DFT results

## HfN7V2Zr4 in Cm, monoclinic
GGA-PBEsol results
conventional cell volume (Z = 2): 303.9 Å³
volume per atom: 10.85 Å³

## NbSe2 in P63/mmc
vdW-DF-cx results
volume of the unit cell (6 atoms): 125.6 Å³
volume per atom: 20.93 Å³